First-principles data

Compound; Symmetry; System; Functional; Remark; Result
Mg2Pt2Al intermetallic; No. 71; -; r2SCAN; -; "interband ε2 (0.5 eV) 43; interband ε2 (0.75 eV) 23; interband ε2 (1 eV) 17; interband ε2 (1.25 eV) 7.7; interband ε2 (1.5 eV) 5.0; interband ε2 (2 eV) 4.2"
amorphous 73.6SnO2–22.8MgO–3.6Ga2O3 (mol%); -; -; r2SCAN+rVV10; a learned potential made the glass; "density 6.021 g/cm³; Young's modulus 138.664 GPa; mean coordination of the cations 5.728; mean bond length 2.058 Å; formation energy -1.962 eV/atom"
kotulskite (PdTe); P63/mmc; -; r2SCAN; -; "shear modulus 20 GPa; Young's modulus 56 GPa"
calcium nickel phosphide Ca2Ni6P5; No. 59; -; r2SCAN; -; magnetic moment 0.00 μB/atom
LaRuNAs; No. 129; (100) surface plane, film thickness 6.1 Å; HSEsol; doubtful: it includes the strain energy of another functional's geometry; surface energy 1.63 J/m2
LaFeIn intermetallic; No. 12; -; r2SCAN; -; "Neel temperature 363 K; mean field temperature 815 K; Curie Weiss temperature 731 K; magnon bandwidth 454 meV"
KLi4NbO5; P-1; N on O's site, site 2i at 0.42 0.71 0.87, in the growth that favours it most; r2SCAN with HSE06 band edges; further charges may be stable; "formation energy with Fermi level at valence band top (charge +1) 0.83 eV; formation energy with Fermi level at valence band top (charge 0) 2.17 eV; formation energy with Fermi level at valence band top (charge -1) 4.12 eV"
titanium tin oxide TiSnO4; No. 119; -; PBE0; -; calculated band gap 4.78 eV
half-Heusler ScAuSn; -; Cr substituting for Sc, in the growth regime where the defect forms most readily; r2SCAN with HSE06 band edges; -; formation energy with Fermi level in mid gap 0.75 eV
Ag2SO3; P21/c; Ga substituting for S, 1 in 8; r2SCAN+rVV10; -; "net spin moment of the cell 0.992 μB; largest spin moment on one atom 0.244 μB"
ordered Mg0.5Hg0.5Se; No. 115; calculated at 300 K; r2SCAN+rVV10; -; "lattice thermal conductivity (a) 1.4 W/(m K); lattice thermal conductivity (b) 1.4 W/(m K); lattice thermal conductivity (c) 0.85 W/(m K)"
promethium manganese chloride Pm2MnCl8; No. 12; -; HSE06; 4f moments left out; sizes of the largest moments within atomic spheres (Mn) 4.52 μB
Tl2PdBr3Cl; No. 38; -; HSE06; -; calculated band gap 1.51 eV
ThPo2; No. 164; -; HSE06+D3; -; magnetic moment 0.00 μB/atom
wurtz-stannite Cu2CdSnS4; -; Li substituting for Cd; HSE06; -; "transition level above valence band (0/-1) 0.07 eV; transition level below conduction band (0/-1) 1.06 eV"
indium bismuth selenide In2Bi2Se5; No. 164; -1.5% biaxial strain parallel to (0001); rVV10; -; lowest optical phonon at the zone centre (negative if imaginary) -39.41 cm⁻¹
barium bismuth iron oxide Ba2BiFeO6; No. 225; -; r2SCAN+U; -; "field gradient Vzz (Ba) -0.21 ×10²¹ V/m²; field gradient's asymmetry (Ba) 0.00; quadrupole coupling size (Ba) 1.20 MHz; highest NQR line (Ba) 0.598 MHz; field gradient Vzz (Fe) 0.068 ×10²¹ V/m²; field gradient's asymmetry (Fe) 0.00"
V3MoRu2 intermetallic; No. 65; -; r2SCAN; -; "elastic constant (C44) 102 GPa; elastic constant (C55) 103 GPa; elastic constant (C66) 144 GPa"
Sr3Ga10GeO20; No. 12; -; r2SCAN; -; "mean Bader charge (Sr) 1.68 e; mean Bader charge (Ga) 1.95 e; mean Bader charge (Ge) 2.53 e; mean Bader charge (O) -1.35 e"
barium iron oxide Ba3FeO4; No. 167; -; r2SCAN+U shifted to the HSE06 gap; -; "onset of direct absorption at 1 per μm 3.54 eV; calculated onset above band gap 0.23 eV; onset of direct absorption at 10 per μm 3.88 eV; direct absorption at 589 nm 0.00 per μm; efficiency of an ideal solar cell 0.5 μm thick by direct absorption 1.2 %"
Ag2Zr(PO4)2; No. 147; -; r2SCAN; -; "elastic constant (C11) 104 GPa; elastic constant (C12) 32.3 GPa; elastic constant (C13) 69.1 GPa; elastic constant (C33) 136 GPa; elastic constant (C44) 8.0 GPa; elastic constant (C14) 3.0 GPa"
sodium calcium indium phosphide Na3Ca3InP4; No. 186; -; r2SCAN; -; "strongest infrared line 176 cm-1; strongest infrared line's intensity 1283 km/mol; total infrared intensity 4752 km/mol; highest polar longitudinal frequency 348 cm-1"
breyite (CaSiO3); -; -; r2SCAN shifted to the HSE06 gap; -; "onset of direct absorption at 1 per μm 7.19 eV; calculated onset above band gap 0.59 eV; onset of direct absorption at 10 per μm 8.13 eV; direct absorption at 589 nm 0.00 per μm; efficiency of an ideal solar cell 0.5 μm thick by direct absorption 0.0 %"
La2MgTiO6; P21/c; -; r2SCAN shifted to the HSE06 gap; -; "refractive index at 589 nm (nearly perpendicular to the ab plane) 2.15; refractive index at 589 nm (along b) 2.15; refractive index at 589 nm (at 9° from a) 2.17"